Computed values

Crystal  Symmetry  System  Method  Remark  Calculated absorber band gap in the cell [eV]
Mg2ZnS3  Cc  -  HSE06, without spin-orbit coupling  -  4.14
TeS7  P21/c, #14  light: 450, lifetime: 1, gap: HSE06, bands: semilocal, shift: -0.15  HSE06, with r²SCAN's spin-orbit correction and a shift set by hand  with an input set by hand  2.39